{"compound": "barium calcium tungstate (Ba2CaWO6)", "space_group": "I4/m", "method": "r²SCAN", "shortest W–O distance [Å]": 1.93, "shortest Ca–O distance [Å]": 2.29, "shortest Ba–O distance [Å]": 2.82}
{"compound": "Mg3Hg4S5Se2", "space_group": "R3m", "method": "PET-OMAD-S (machine-learned potential)", "remark": "without LO-TO splitting", "highest optical phonon frequency at Γ [cm^-1]": 355}
{"compound": "tetragonal Pd4Se(100)/hexagonal Hf(0001)", "method": "r2SCAN+rVV10", "ideal work of separation (W_sep) [J/m2]": 5.11, "closest atomic contact across the interface [Å]": 2.57, "ΔΦ (film relative to the substrate) [eV]": 0.176}
{"compound": "barium lanthanum ruthenium oxide Ba2LaRuO6", "space_group": "P-1", "method": "HSE", "a-axis lattice constant [Å]": 6.007, "length of lattice vector b [Å]": 6.005, "lattice parameter c [Å]": 6.041, "volumetric mass density [g/cc]": 6.539, "mean NN distance [Å]": 2.149, "shortest La nearest-neighbour distance [Å]": 2.348}
{"compound": "mercury cadmium selenide HgCd2Se3", "space_group": "Cc", "system": "Cd vacancy, site 4a at 0.0 0.25 0.5", "method": "r2SCAN+rVV10 with HSE06 band edges", "remark": "further charges may be stable", "(0/+2) CTL above the VBM [eV]": 0.30, "(0/+2) CTL below the CBM [eV]": 0.64, "(−2/0) CTL above the VBM [eV]": 0.39, "(−2/0) CTL below the CBM [eV]": 0.54}
{"compound": "Ga2SSe2", "space_group": "Cc", "method": "r²SCAN", "elastic constant C11 [GPa]": 54.3, "elastic constant C12 [GPa]": 19.5, "elastic constant C13 [GPa]": 12.3, "elastic constant C22 [GPa]": 64.2, "elastic constant C23 [GPa]": 17.0, "elastic constant C33 [GPa]": 95.5}
{"compound": "Y-Ir compound Y5Ir3", "space_group": "P6_3/mcm", "system": "neutral Y vacancy, site 4d at 1/3 2/3 0, Y-rich", "method": "r²SCAN", "defect formation enthalpy ΔH_f [eV]": 1.8}
{"compound": "K3O8P2V", "space_group": "P-3m1", "method": "r2SCAN+U", "shortest P–O distance [Å]": 1.51, "shortest V–O distance [Å]": 2.02, "shortest K–O distance [Å]": 2.58}
{"compound": "CaGe3S4", "space_group": "Pm", "system": "neutral S vacancy (site 4 of 4), 32-atom cell, from the pure elements", "method": "MACE-MPA-0 (machine-learned potential)", "remark": "doubtful: it includes the strain energy of another functional's geometry", "defect formation enthalpy ΔH_f [eV]": 1.7}
{"compound": "Sc5AsSe4", "space_group": "Immm", "method": "r²SCAN", "hyperbolic bandwidth [eV]": 0.00, "interband ε_2 averaged over 800–2500 nm": 2.5}
{"compound": "Rb2NiCrS4", "space_group": "Fddd", "method": "r2SCAN+rVV10", "calculated band gap [eV]": 0.2}
{"compound": "scheelite-type strontium molybdate", "space_group": "I4_1/a", "method": "r2SCAN+rVV10", "enthalpy of formation [eV per atom]": -2.8, "measured": "formation enthalpy = -369.8 kcal/mol (298 K)"}
{"compound": "cadmium zirconium nitride CdZr2N", "space_group": "R3m", "method": "PET-OMat-S (machine-learned potential)", "min. optical phonon freq. at Γ (imag. as negative) [cm^-1]": 77.75}
{"compound": "tetragonal Gd2BiO2(101)/trigonal Sb2Te(0001)", "method": "r2SCAN+rVV10", "ideal work of separation (W_sep) [J/m2]": 0.57, "closest atomic contact across the interface [Å]": 3.14, "ΔΦ (film relative to the substrate) [eV]": -2.22}
{"compound": "Ag2GeMgTe4", "space_group": "I-42m", "method": "PET-OMAD-S (machine-learned potential)", "min. optical phonon freq. at Γ (imag. as negative) [cm^-1]": 35.50}
{"compound": "D0a AlCu3(121) slab", "method": "r²SCAN", "γ_surf [J/m2]": 1.6}
{"compound": "strontium cadmium iron oxide Sr3CdFe4O12", "space_group": "I4/mmm", "method": "r²SCAN", "remark": "the magnetic order is undecided", "net spin moment [μB per atom]": 0.0}
{"compound": "C8H11ClCoN3O5P", "space_group": "C2/m", "method": "r2SCAN+rVV10", "mean net atomic charge of Cl from Bader analysis [e]": -0.69}
{"compound": "Ca-Au-Zn compound Ca3Au2Zn4", "space_group": "C2/m", "method": "r²SCAN", "average Bader volume of Ca [Å^3]": 14.2, "average Bader volume of Au [Å^3]": 32.2, "average Bader volume of Zn [Å^3]": 22.2}
{"compound": "Mg-Zr-In compound MgZr2In", "space_group": "I4/mmm", "method": "r²SCAN", "shortest Mg–In distance [Å]": 3.13, "nearest-neighbour Zr–Zr distance [Å]": 3.13}
{"compound": "PdAgZn3", "space_group": "P21/m", "method": "r²SCAN", "Pd 4d projected DOS at the Fermi level (states/eV per Pd atom)": 0.16, "Ag 4d projected DOS at the Fermi level (states/eV per Ag atom)": 0.038, "Zn 3d projected DOS at the Fermi level (states/eV per Zn atom)": 0.005}
{"compound": "VP2O7", "space_group": "P21", "system": "V 2p core level, reference: vanadium, in space group 229", "method": "r²SCAN", "initial-state contribution to the binding energy shift [eV]": 2.18}
{"compound": "Ti2CoNi", "space_group": "P4/mmm", "system": "(102) surface", "method": "r²SCAN", "γ_surf [J/m2]": 2.0}
{"compound": "Zr2Al", "space_group": "I4/mcm", "system": "+1.5% uniaxial strain along [100]", "method": "GGA-PBEsol", "density of states N(E) averaged over approximately E_F ± 0.2 eV [states/eV per atom]": 1.109, "strain energy [meV/atom]": 1.068, "σ_uniaxial (tensile > 0) [GPa]": 1.192}